Simulation summary

orthorhombic Ca2Al2O5 (Ima2), at 300 kelvin / r²SCAN / median MFP of heat-carrying phonons 32 nm / median group velocity of heat-carrying phonons 4.6 km/s / median lifetime of heat-carrying phonons 5.8 ps
triclinic NiGa2Te4 (P1), at 300 kelvin / r²SCAN+rVV10 / frequency at 50% cumulative lattice thermal conductivity 36 1/cm / frequency at 90% cumulative lattice thermal conductivity 65 1/cm
rhombohedral MoTeSe (R3m) / r²SCAN+rVV10 shifted to the HSE06 gap / refractive index perpendicular to the c axis at 589 nm 4.94 / refractive index for 589 nm light polarised parallel to the c-axis 3.85
amorphous Si64Mg36 oxynitride with 63% N / r²SCAN+rVV10 (remark: a learned potential made the glass) / mass density ρ_m 2.901 g/cm^3 / E 167.890 GPa / average coordination number of the cations 4.247 / mean bond length ⟨d⟩ 1.868 angstrom / formation energy E_f -1.769 eV/atom
trigonal ZrP2O6F2 (P-3m1) / r²SCAN+D3(BJ) / lowest optical-branch frequency at the BZ center (negative for an imaginary mode) 24.48 1/cm
tetragonal V5B2S (I4/mcm) / r²SCAN / mean imaginary part of the interband dielectric function from 800 to 2500 nm 41
monoclinic C6H20I4N2O2Pb (P21/c) / HSE / computed E_g^dir 2.56 eV / computed band gap including spin-orbit coupling 1.64 eV / computed minimum vertical band gap in the presence of SOC 1.64 eV
monoclinic Ag2TeO3 (P21/c), (001) surface, t_film = 10.8 Å / MACE-MPA-0+D3(BJ) (machine-learned potential) / E_surf 0.60 J/m^2
tetragonal HoCo2Si2 (I4/mmm) / r²SCAN / ε_2 at 0.5 eV excluding the intraband (Drude) term 47 / ε_2 at 0.75 eV excluding the intraband (Drude) term 47 / ε_2 at 1 eV excluding the intraband (Drude) term 28 / ε_2 at 1.25 eV excluding the intraband (Drude) term 22 / ε_2 at 1.5 eV excluding the intraband (Drude) term 18 / ε_2 at 2 eV excluding the intraband (Drude) term 14
orthorhombic K3Al2Sb3 (Cmcm) / r²SCAN+rVV10 / V_zz at the Al nucleus -2.09 ×10²¹ V/m² / aluminum electric field gradient (EFG) asymmetry parameter 0.56 / magnitude of e²qQ/h at the Al site 7.41 MHz / highest Al NQR frequency 2.11 MHz
tetragonal Hf2Pd2InBi (I-42d), (101) surface, outermost layer Pd, subsurface HfBi, Pd and HfIn, from the bulk band edges / r²SCAN / surface electron affinity 3.70 eV
orthorhombic BaIn2Te4 (Cccm) / r²SCAN + spin-orbit coupling (remark: The undoped crystal's own electrons and holes change the coefficient by 10 μV/K or more up to 10¹⁸ per cm³ at 900 K, and the second set's often at heavier doping and lower temperature too. Those values hang on the gap, and on giving electrons and holes the same relaxation time. r2SCAN usually makes a gap too narrow. HSE06 gives these bands a gap of 1.40 eV) / intrinsic conductivity per unit relaxation time (σ/τ) at T = 600 K 0.00015 ×10¹⁸ per Ω m s / intrinsic conductivity per unit relaxation time (σ/τ) at T = 900 K 0.0085 ×10¹⁸ per Ω m s
tetragonal SrZn2GaSi (I4mm), under uniaxial strain of +2.4% in the [100] direction / HSE (remark: without LO-TO splitting) / highest Γ-point phonon frequency 313 1/cm
In3GaP2As2 (R3m), Ge substituting for As (site 3 of 4), 1 in 12 / DFT-LDA / computed electronic gap between occupied and empty levels 0.000 eV
monoclinic Tl3BSe3 (P21/m), point defect V_Tl, crystallographic site 2e, x/a = 0.19, y/b = 0.25, z/c = 0.02 / HSE / (0/−) charge transition level above the VBM 0.00 eV / (0/−) charge transition level below the CBM 1.23 eV
orthorhombic BaCaZnAs2 (Cmc21), at 300 kelvin / r²SCAN+rVV10 / median MFP of heat-carrying phonons 28 nm / median group velocity of heat-carrying phonons 2.1 km/s / median lifetime of heat-carrying phonons 11 ps
tetragonal Ni14ZnSi (I4/mmm), (110) surface / r²SCAN / E_surf 2.26 J/m^2
rhombohedral Mn3CoSi4 (R3) / r²SCAN / magnetization M 0.78 Bohr magnetons per atom
monoclinic MgV2Te4 (C2/m) / HISS / hole effective mass (harmonic mean over directions) 0.174 m_e / largest local spin magnetic moment μ_spin 2.151 μ_B
monoclinic Sr2Ca3Sb4 (P21/c) / r²SCAN+rVV10 / one-dimensional r.m.s. amplitude of vibration of strontium atoms at 298 K 0.117 angstrom / one-dimensional r.m.s. amplitude of vibration of calcium atoms at 298 K 0.110 angstrom / one-dimensional r.m.s. amplitude of vibration of antimony atoms at 298 K 0.106 angstrom
rhombohedral MgGeN2 (R-3m), under uniaxial strain of +1% in the [1-100] direction / HSE / V/N 9.4 Å3/atom
monoclinic K4PdPtAs2 (C2/m) / r²SCAN+rVV10 / density of states at the Fermi energy including spin-orbit interaction 0.30 per eV per atom
orthorhombic CaHf2ZrN4 (Imma) / r²SCAN / ε_2 at 0.5 eV excluding the intraband (Drude) term 22 / ε_2 at 0.75 eV excluding the intraband (Drude) term 7.2 / ε_2 at 1 eV excluding the intraband (Drude) term 4.8 / ε_2 at 1.25 eV excluding the intraband (Drude) term 2.4 / ε_2 at 1.5 eV excluding the intraband (Drude) term 1.6 / ε_2 at 2 eV excluding the intraband (Drude) term 2.2
tetragonal Hf2Ir2Co2InGa (P-4m2), point defect Co_Ga^0, 32-atom supercell / r²SCAN / N(E) within ~0.4 eV of E_F 0.336 states/eV per atom / spin polarisation in the vicinity of the Fermi level 49.91 % / net μ_spin per cell 10.46 μ_B / largest local spin magnetic moment μ_spin 2.177 μ_B